Within HSE06, an Y dopant on an Al site in amorphous Al2O3 (avg. over sites) (remark: this method missed its lab check; a learned potential made the glass; only 3 of 6 sites gave a value) is found to have a vertical CTL (-1 → 0) vs. VBM of 3.63 eV and a vertical defect level below Ec, charge state -1 to 0 of 1.83 eV.
KMgAs (P4/nmm, no. 129) was studied in diffusion Monte Carlo on cohesion (with LDA's fixed nodes), where its diffusion Monte Carlo cohesive energy equals 2.61 eV per atom.
Within r2SCAN, Cd6HgSe7 (R3m, no. 160) is found to have a D_calc of 5.836 g/cm^3, a mean nearest-neighbour distance of 2.660 angstrom, a lattice parameter a of 4.347 angstrom, a unit-cell parameter c of 74.47 angstrom and an average distance from the Se site to its 4 nearest neighbors of 2.661 angstrom.
Within r2SCAN, the (110) surface of Rb2TaF2Br4 (C2/m, no. 12) (11.9 Å slab) is found to have a calculated energy gap of 0.0 eV.